First-principles data

At the r²SCAN level, CdHf3N4 [Pm-3m] shows a current spin polarization (I_maj − I_min)/(I_maj + I_min) of 0.00 %, a lowest plasma frequency ω_p along any direction of 6.37 eV, an intraband plasma frequency maximised over crystal directions of 6.37 eV, a bulk resistivity times mean free path, ρ_0λ of 13.2 10⁻¹⁶ Ω m², a minimum ρλ over the transport axes of 13.2 10⁻¹⁶ Ω m² and a worst-axis ρλ product of 13.2 10⁻¹⁶ Ω m². According to r²SCAN, TiNbS4 [C2/m] has a current spin polarization (I_maj − I_min)/(I_maj + I_min) of 0.00 %, a lowest plasma frequency ω_p along any direction of 1.46 eV, an intraband plasma frequency maximised over crystal directions of 4.38 eV, a bulk resistivity times mean free path, ρ_0λ of 20.0 10⁻¹⁶ Ω m², a minimum ρλ over the transport axes of 12.9 10⁻¹⁶ Ω m² and a worst-axis ρλ product of 109.2 10⁻¹⁶ Ω m². According to r2SCAN+rVV10, CdIn intermetallic [R-3m, rhombohedral] has a current spin polarization (I_maj − I_min)/(I_maj + I_min) of 0.00 %, an rms Fermi velocity of 15.13 10⁵ m/s, a lowest plasma frequency ω_p along any direction of 7.65 eV, a bulk resistivity times mean free path, ρ_0λ of 9.4 10⁻¹⁶ Ω m², a minimum ρλ over the transport axes of 8.3 10⁻¹⁶ Ω m² and a worst-axis ρλ product of 12.7 10⁻¹⁶ Ω m². According to r²SCAN, ScC [Pnma] has a current spin polarization (I_maj − I_min)/(I_maj + I_min) of 0.00 %, a lowest plasma frequency ω_p along any direction of 1.43 eV, an intraband plasma frequency maximised over crystal directions of 2.29 eV, a bulk resistivity times mean free path, ρ_0λ of 38.6 10⁻¹⁶ Ω m², a minimum ρλ over the transport axes of 26.2 10⁻¹⁶ Ω m² and a worst-axis ρλ product of 58.4 10⁻¹⁶ Ω m². According to r²SCAN, Pa3Tc2RhSn3 [P-6] has a current spin polarization (I_maj − I_min)/(I_maj + I_min) of 0.00 %, a lowest plasma frequency ω_p along any direction of 1.84 eV, an intraband plasma frequency maximised over crystal directions of 2.30 eV, a bulk resistivity times mean free path, ρ_0λ of 29.1 10⁻¹⁶ Ω m², a minimum ρλ over the transport axes of 26.7 10⁻¹⁶ Ω m² and a worst-axis ρλ product of 30.5 10⁻¹⁶ Ω m². According to r²SCAN, Cu3Au intermetallic [I4/mmm, tetragonal] has a current spin polarization (I_maj − I_min)/(I_maj + I_min) of 0.00 %, a lowest plasma frequency ω_p along any direction of 7.86 eV, an intraband plasma frequency maximised over crystal directions of 8.73 eV, a bulk resistivity times mean free path, ρ_0λ of 8.2 10⁻¹⁶ Ω m², a minimum ρλ over the transport axes of 7.3 10⁻¹⁶ Ω m² and a worst-axis ρλ product of 8.8 10⁻¹⁶ Ω m². According to r²SCAN, Sc3NCl3 [I4132, cubic] has a current spin polarization (I_maj − I_min)/(I_maj + I_min) of 0.00 %, a lowest plasma frequency ω_p along any direction of 2.06 eV, an intraband plasma frequency maximised over crystal directions of 2.06 eV, a bulk resistivity times mean free path, ρ_0λ of 25.8 10⁻¹⁶ Ω m², a minimum ρλ over the transport axes of 25.8 10⁻¹⁶ Ω m² and a worst-axis ρλ product of 25.8 10⁻¹⁶ Ω m². At the r²SCAN level, tetragonal Mo5Si3 shows a current spin polarization (I_maj − I_min)/(I_maj + I_min) of 0.00 %, a lowest plasma frequency ω_p along any direction of 3.21 eV, an intraband plasma frequency maximised over crystal directions of 3.51 eV, a bulk resistivity times mean free path, ρ_0λ of 16.1 10⁻¹⁶ Ω m², a minimum ρλ over the transport axes of 15.3 10⁻¹⁶ Ω m² and a worst-axis ρλ product of 18.0 10⁻¹⁶ Ω m². According to r²SCAN, Sc2GeTe [R-3m] has a current spin polarization (I_maj − I_min)/(I_maj + I_min) of 0.00 %, a lowest plasma frequency ω_p along any direction of 2.07 eV, an intraband plasma frequency maximised over crystal directions of 2.23 eV, a bulk resistivity times mean free path, ρ_0λ of 60.0 10⁻¹⁶ Ω m², a minimum ρλ over the transport axes of 57.7 10⁻¹⁶ Ω m² and a worst-axis ρλ product of 65.3 10⁻¹⁶ Ω m². At the r²SCAN level, tin tantalum sulfide (SnTa3S6) [P63/mcm, hexagonal] shows a current spin polarization (I_maj − I_min)/(I_maj + I_min) of 0.00 %, a lowest plasma frequency ω_p along any direction of 0.57 eV, an intraband plasma frequency maximised over crystal directions of 2.86 eV, a bulk resistivity times mean free path, ρ_0λ of 37.8 10⁻¹⁶ Ω m², a minimum ρλ over the transport axes of 25.8 10⁻¹⁶ Ω m² and a worst-axis ρλ product of 607.3 10⁻¹⁶ Ω m². According to r²SCAN, MnP-type RuP has a current spin polarization (I_maj − I_min)/(I_maj + I_min) of 0.00 %, a lowest plasma frequency ω_p along any direction of 1.58 eV, an intraband plasma frequency maximised over crystal directions of 2.39 eV, a bulk resistivity times mean free path, ρ_0λ of 47.3 10⁻¹⁶ Ω m², a minimum ρλ over the transport axes of 38.3 10⁻¹⁶ Ω m² and a worst-axis ρλ product of 54.8 10⁻¹⁶ Ω m². At the r2SCAN+rVV10 level, hexagonal BaTiS3 [P63/mmc, hexagonal] shows a current spin polarization (I_maj − I_min)/(I_maj + I_min) of 0.00 %, an rms Fermi velocity of 2.20 10⁵ m/s, a lowest plasma frequency ω_p along any direction of 0.53 eV, a bulk resistivity times mean free path, ρ_0λ of 370.5 10⁻¹⁶ Ω m², a minimum ρλ over the transport axes of 338.1 10⁻¹⁶ Ω m² and a worst-axis ρλ product of 389.2 10⁻¹⁶ Ω m². According to r2SCAN+rVV10, yttrium selenide (Y3Se4) [Pm-3m, cubic] has a current spin polarization (I_maj − I_min)/(I_maj + I_min) of 0.00 %, an rms Fermi velocity of 8.11 10⁵ m/s, a lowest plasma frequency ω_p along any direction of 3.73 eV, a bulk resistivity times mean free path, ρ_0λ of 28.8 10⁻¹⁶ Ω m², a minimum ρλ over the transport axes of 28.8 10⁻¹⁶ Ω m² and a worst-axis ρλ product of 28.8 10⁻¹⁶ Ω m². According to r²SCAN, tantalum oxide (TaO2) [Pca21, orthorhombic] has a current spin polarization (I_maj − I_min)/(I_maj + I_min) of 0.00 %, a lowest plasma frequency ω_p along any direction of 0.66 eV, an intraband plasma frequency maximised over crystal directions of 1.20 eV, a bulk resistivity times mean free path, ρ_0λ of 67.1 10⁻¹⁶ Ω m², a minimum ρλ over the transport axes of 51.4 10⁻¹⁶ Ω m² and a worst-axis ρλ product of 122.2 10⁻¹⁶ Ω m².